Computed values

Compound & Symmetry & Method & Result \\
\hline
CsHg$_{2}$Np$_{3}$Cl$_{12}$ & #12 & r2SCAN+U & barycentre of the filled part of the Np 5f band referenced to the Fermi energy -1.42 eV; Cl 3p PDOS per atom integrated over occupied states 5.4; barycentre of the filled part of the Cl 3p band referenced to the Fermi energy -3.25 eV \\
La$_{4}$PdPTe$_{2}$ & #10 & r2SCAN+rVV10 & barycentre of the filled part of the P 3p band referenced to the Fermi energy -2.54 eV; Te 5s PDOS per atom integrated over occupied states 1.6; barycentre of the filled part of the Te 5s band referenced to the Fermi energy -11.78 eV; Te 5p PDOS per atom integrated over occupied states 4.4; barycentre of the filled part of the Te 5p band referenced to the Fermi energy -3.51 eV \\
MnAmI$_{6}$ & #12 & r2SCAN+U+rVV10 & barycentre of the filled part of the I 5p band referenced to the Fermi energy -1.64 eV \\